DFT results

At the DFT-r2SCAN level, PdRh3Zn4 (space group P4/mmm) shows an energy above the ground-state hull of 1 meV atom⁻¹, an atomization energy per atom of 3.79 eV atom⁻¹, a DOS at the Fermi level of 0.37 per eV per atom, a band value of the electronic specific heat coefficient of 6.96 mJ/(mol K²) and a calculated density of 10.45 g cm⁻³.

According to PET-OMAD-S (machine-learned potential), AuAg2In (space group P4/mmm) has a lowest zone-center optical phonon frequency (negative if imaginary) of 69.43 cm-1, an average linear CTE at 300 K of 19.38 ppm/°C, a mean Gruneisen parameter ⟨γ⟩ (300 K) of 2.547, an isobaric heat capacity Cp at T = 300 K of 102.32 J/(mol K) and an entropy at 298.15 K of 190.92 J/(mol K).

At the DFT-r2SCAN level, Nb3Pt2V3 (space group R32) shows an energy above the ground-state hull of 29 meV atom⁻¹, an atomization energy per atom of 6.03 eV atom⁻¹, a DOS at the Fermi level of 0.89 per eV per atom, a band value of the electronic specific heat coefficient of 16.80 mJ/(mol K²), a calculated density of 10.89 g cm⁻³ and an E_form (SOC) of -0.454 eV atom⁻¹.

According to DFT-r2SCAN, Au3Ca2Sn (space group Fmmm) has an energy above the ground-state hull of 58 meV atom⁻¹, an atomization energy per atom of 3.67 eV atom⁻¹, a DOS at the Fermi level of 0.28 per eV per atom, a band value of the electronic specific heat coefficient of 3.96 mJ/(mol K²), a calculated density of 9.36 g cm⁻³ and an E_form (SOC) of -0.729 eV atom⁻¹.